{"formula": "Y6Zn5Sn", "sg": "Immm", "xc": "r2SCAN", "shear modulus μ [GPa]": 38.3, "elastic modulus [GPa]": 96.3, "Poisson's ratio": 0.26, "density [g/cm3]": 5.81, "bulk modulus [GPa]": 65.7, "elastic anisotropy (universal index)": 0.77}
{"formula": "MgInIO6", "sg": "P321", "xc": "r2SCAN+rVV10", "shear modulus μ [GPa]": 72, "elastic modulus [GPa]": 186}
{"formula": "K4P2O6·4H2O", "sg": "Cc", "xc": "r2SCAN", "shear modulus μ [GPa]": 13.4, "elastic modulus [GPa]": 35.6, "Poisson's ratio": 0.33, "density [g/cm3]": 2.20, "bulk modulus [GPa]": 33.8, "elastic anisotropy (universal index)": 0.93}
{"formula": "BaYNi2P2", "sg": "P-3m1", "xc": "r2SCAN", "shear modulus μ [GPa]": 49.4, "elastic modulus [GPa]": 127, "Poisson's ratio": 0.29, "density [g/cm3]": 5.82, "bulk modulus [GPa]": 97.8, "elastic anisotropy (universal index)": 0.09}
{"formula": "Sr3RuO6", "sg": "P21/c", "xc": "r2SCAN", "shear modulus μ [GPa]": 42}
{"formula": "YCuTe2", "sg": "C2/m", "xc": "r2SCAN+rVV10", "shear modulus μ [GPa]": 23, "elastic modulus [GPa]": 59}
{"formula": "BaCa2RhO5", "sg": "Immm", "xc": "r2SCAN", "shear modulus μ [GPa]": 73.0, "elastic modulus [GPa]": 185, "Poisson's ratio": 0.27, "density [g/cm3]": 5.37, "bulk modulus [GPa]": 131, "elastic anisotropy (universal index)": 0.49}
{"formula": "φ-AgIn2", "xc": "r2SCAN", "shear modulus μ [GPa]": 15.3, "elastic modulus [GPa]": 42.4, "Poisson's ratio": 0.38, "density [g/cm3]": 8.33, "bulk modulus [GPa]": 60.7, "elastic anisotropy (universal index)": 0.29}
{"formula": "Sc4HfAl3", "sg": "P4/mmm", "xc": "r2SCAN", "shear modulus μ [GPa]": 46.2, "elastic modulus [GPa]": 117, "Poisson's ratio": 0.26, "density [g/cm3]": 4.50, "bulk modulus [GPa]": 81.8, "elastic anisotropy (universal index)": 5.6}
{"formula": "Cd3SeS2", "sg": "Fdd2", "xc": "r2SCAN+rVV10", "shear modulus μ [GPa]": 16, "elastic modulus [GPa]": 43}
{"formula": "Ca2AuBi", "sg": "P21/m", "xc": "r2SCAN", "shear modulus μ [GPa]": 27, "elastic modulus [GPa]": 66}
{"formula": "Li2NiSn3O8", "sg": "R-3m", "xc": "r2SCAN+U", "shear modulus μ [GPa]": 66, "elastic modulus [GPa]": 165}
{"formula": "Lu2FeC4", "sg": "Ibam", "xc": "r2SCAN", "shear modulus μ [GPa]": 76.1, "elastic modulus [GPa]": 198, "Poisson's ratio": 0.30, "density [g/cm3]": 8.96, "bulk modulus [GPa]": 160, "elastic anisotropy (universal index)": 1.1}
{"formula": "Ti2Ir2Cu2GaAl", "sg": "P-4m2", "xc": "r2SCAN", "shear modulus μ [GPa]": 53.2, "elastic modulus [GPa]": 146, "Poisson's ratio": 0.38, "density [g/cm3]": 10.5, "bulk modulus [GPa]": 195, "elastic anisotropy (universal index)": 3.6}
{"formula": "PdAu6Zn2", "sg": "C2/m", "xc": "r2SCAN", "shear modulus μ [GPa]": 24.8, "elastic modulus [GPa]": 70.3, "Poisson's ratio": 0.42, "density [g/cm3]": 15.9, "bulk modulus [GPa]": 142, "elastic anisotropy (universal index)": 2.5}
{"formula": "CaRh4P3", "sg": "P4/mmm", "xc": "r2SCAN", "shear modulus μ [GPa]": 87.6, "elastic modulus [GPa]": 224, "Poisson's ratio": 0.28, "density [g/cm3]": 7.56, "bulk modulus [GPa]": 166, "elastic anisotropy (universal index)": 0.48}
{"formula": "FeRh6Al5", "sg": "Cmmm", "xc": "r2SCAN", "shear modulus μ [GPa]": 112, "elastic modulus [GPa]": 287, "Poisson's ratio": 0.28, "density [g/cm3]": 8.45, "bulk modulus [GPa]": 215, "elastic anisotropy (universal index)": 0.05}
{"formula": "ordered Mg0.2Cd0.8S", "sg": "I-4", "xc": "r2SCAN+rVV10", "shear modulus μ [GPa]": 16.9, "elastic modulus [GPa]": 46.5, "Poisson's ratio": 0.38, "density [g/cm3]": 4.30, "bulk modulus [GPa]": 62.5, "elastic anisotropy (universal index)": 1.5}
{"formula": "K2NiP2", "sg": "Cmcm", "xc": "r2SCAN", "shear modulus μ [GPa]": 16, "elastic modulus [GPa]": 40}
{"formula": "NiMn2SnO6", "sg": "P1", "xc": "r2SCAN+U", "shear modulus μ [GPa]": 74.0, "elastic modulus [GPa]": 195, "Poisson's ratio": 0.32, "density [g/cm3]": 5.93, "bulk modulus [GPa]": 178, "elastic anisotropy (universal index)": 0.25}
{"formula": "ThPd2Ge2", "sg": "I4/mmm", "xc": "r2SCAN", "shear modulus μ [GPa]": 48.7, "elastic modulus [GPa]": 131, "Poisson's ratio": 0.34, "density [g/cm3]": 10.4, "bulk modulus [GPa]": 139, "elastic anisotropy (universal index)": 0.23}
{"formula": "Cu2CdSnSe3S", "sg": "Cm", "xc": "r2SCAN", "shear modulus μ [GPa]": 22.8, "elastic modulus [GPa]": 60.9, "Poisson's ratio": 0.34, "density [g/cm3]": 5.50, "bulk modulus [GPa]": 62.9, "elastic anisotropy (universal index)": 0.94}
{"formula": "Ba3Al2Ge2", "sg": "Immm", "xc": "r2SCAN", "shear modulus μ [GPa]": 22.6, "elastic modulus [GPa]": 56.2, "Poisson's ratio": 0.24, "density [g/cm3]": 4.51, "bulk modulus [GPa]": 36.0, "elastic anisotropy (universal index)": 0.69}
{"formula": "diantimony triselenide", "sg": "P21/m", "xc": "r2SCAN+rVV10", "shear modulus μ [GPa]": 16, "elastic modulus [GPa]": 40}
{"formula": "BaMnFeF7", "sg": "P21/c", "xc": "r2SCAN+U", "shear modulus μ [GPa]": 21, "elastic modulus [GPa]": 56}
{"formula": "defect chalcopyrite cadmium gallium sulfide", "sg": "I-4", "xc": "r2SCAN", "shear modulus μ [GPa]": 23, "elastic modulus [GPa]": 59}
{"formula": "scandium orthoaluminate", "sg": "R3c", "xc": "r2SCAN", "shear modulus μ [GPa]": 110, "elastic modulus [GPa]": 277, "measured": "ScAlO3 (perovskite, Pnma): shear modulus = 140 GPa (isotropic aggregate value)"}
{"formula": "M'-thulium orthotantalate", "xc": "r2SCAN", "shear modulus μ [GPa]": 77.7, "elastic modulus [GPa]": 200, "Poisson's ratio": 0.29, "density [g/cm3]": 9.67, "bulk modulus [GPa]": 149, "elastic anisotropy (universal index)": 0.53}
{"formula": "NbPt12Al3", "sg": "P4/mmm", "xc": "r2SCAN", "shear modulus μ [GPa]": 98.6, "elastic modulus [GPa]": 261, "Poisson's ratio": 0.33, "density [g/cm3]": 17.4, "bulk modulus [GPa]": 250, "elastic anisotropy (universal index)": 0.20}
{"formula": "CAS2", "sg": "P-3c1", "xc": "r2SCAN", "shear modulus μ [GPa]": 49.7, "elastic modulus [GPa]": 129, "Poisson's ratio": 0.30, "density [g/cm3]": 2.77, "bulk modulus [GPa]": 104, "elastic anisotropy (universal index)": 0.30, "measured": "CaAl2Si2O8 (Ca-feldspar, P-1): Young's modulus = 99 GPa, Poisson's ratio = 0.303; CaAl2Si2O8 (anorthite, P-1): shear modulus = 39.9 GPa (298 K, isotropic aggregate), density = 2.76 g/cm³ (298 K, X-ray), bulk modulus = 83.4 GPa (single crystal, 298 K, pressure derivative fixed at 4, single-crystal X-ray diffraction)"}
{"formula": "Hf4RhZn", "sg": "P4/mmm", "xc": "r2SCAN", "shear modulus μ [GPa]": 62.6, "elastic modulus [GPa]": 163, "Poisson's ratio": 0.30, "density [g/cm3]": 12.8, "bulk modulus [GPa]": 134, "elastic anisotropy (universal index)": 0.49}
{"formula": "ordered Ba2.5Ca0.5Mg2", "sg": "P4/mmm", "xc": "r2SCAN", "shear modulus μ [GPa]": 10.2, "elastic modulus [GPa]": 25.1, "Poisson's ratio": 0.22, "density [g/cm3]": 3.07, "bulk modulus [GPa]": 15.1, "elastic anisotropy (universal index)": 1.5}